DFT results

r2SCAN meta-GGA gives Ti2Ta3Mo4 (P-3m1) a shear modulus of 56.0 GPa, an E of 154 GPa, a Poisson ratio of 0.37, a D_calc of 11.4 g/cc, a bulk modulus of elasticity of 201 GPa and a universal anisotropy index (5G_V/GR + KV/KR − 6) of 0.90.
HSE06 hybrid DFT predicts that CaCo₂F₆ (P3̄1m) has a calculated Eg (direct) of 5.07 eV.
HSE06 + spin-orbit coupling gives InAs0.4375P0.5625/In0.75Ga0.25As on InAs0.4375P0.5625(001) an electron barrier from InAs₀.₄₃₇₅P₀.₅₆₂₅ into In₀.₇₅Ga₀.₂₅As of -0.239 eV, a hole barrier from InAs₀.₄₃₇₅P₀.₅₆₂₅ into In₀.₇₅Ga₀.₂₅As of -0.215 eV, a calculated band gap Eg of InAs₀.₄₃₇₅P₀.₅₆₂₅ of 0.876 eV and a calculated band gap Eg of In₀.₇₅Ga₀.₂₅As of 0.422 eV.
HSE06 hybrid DFT gives MgSnPAs (I212121) (on the lattice of CdSnPAs) a calculated Eg^dir of 1.556 eV.
r2SCAN meta-GGA predicts that Ca₃Pd₄Zn₂ (C2/m) has a N_3d(EF) of Ca in states/(eV·Ca atom) of 0.29, a N_4d(EF) of Pd in states/(eV·Pd atom) of 0.14 and a N_3d(EF) of Zn in states/(eV·Zn atom) of 0.008.
r2SCAN shifted to the HSE06 gap predicts that Rb₂Np₃O₈(TeO₃)₂ (P1̄) has a direct absorption onset at α = 1 μm⁻¹ of 3.74 eV, a calculated absorption onset relative to the band gap of 0.37 eV, a direct absorption onset at α = 10 μm⁻¹ of 4.60 eV, a direct absorption coefficient at 589 nm of 0.00 per μm and an ideal solar cell efficiency for a 0.5 μm thick absorber with direct absorption only of 0.5 %.
r2SCAN with HSE06 band edges gives a native O interstitial in MgPd₂PtO₆ (Cmmm) (remark: further charges may be stable) a (0/2+) CTL below the CBM of 0.48 eV.
r2SCAN meta-GGA gives Mo₃Al₈ (C2/m) a magnetization M of 0.00 Bohr magnetons per atom.
r2SCAN meta-GGA gives Sc₄Al₃Si (Pmm2) a density of states at the Fermi level of 0.78 per eV per atom.
HSE06 hybrid DFT gives Cs₂SiBr₆ (Fm3̄m) a calculated Eg (direct) of 2.70 eV and a calculated electronic band gap Eg with SOC included of 2.61 eV.
r2SCAN+rVV10 predicts that amorphous Sn48Zn34W18 oxide (remark: a learned potential made the glass; this method failed its lab check; its conductivities tend to be low) has a 100 K thermal conductivity by the Allen-Feldman (AF) method of 0.397 W/(m K), a 150 K thermal conductivity by the Allen-Feldman (AF) method of 0.519 W/(m K), a 200 K thermal conductivity by the Allen-Feldman (AF) method of 0.601 W/(m K), a 250 K thermal conductivity by the Allen-Feldman (AF) method of 0.657 W/(m K), a 400 K thermal conductivity by the Allen-Feldman (AF) method of 0.747 W/(m K) and a 500 K thermal conductivity by the Allen-Feldman (AF) method of 0.775 W/(m K).
r2SCAN+rVV10 predicts that rock-salt KH(100) on top of rhombohedral Bi₂Te₃(0001) has a work of separation of 0.230 J/m^2, a d_min (film–substrate) of 3.32 Å and an interface dipole barrier of -0.920 eV.
HSE06 hybrid DFT predicts that the (0 0 1) surface of FePt₂ (I4/mmm) (17.0 Å film) has an electron work function of 5.09 eV.
r2SCAN meta-GGA gives LaNi₂ (C2/m) a colour parameter L* of 79, an a* of 0.00, a CIE b* of 0.00 and a C*ab of 0.00.
r2SCAN+U gives ZnNiF₅ (P2₁/c) a volume of 11.3 Å³/atom.
rVV10 gives cubic SrCl₂ (-1.6% uniaxial strain along [110]) a minimum optical phonon frequency ω_min at the Γ point (imaginary modes negative) of 139.7 cm-1.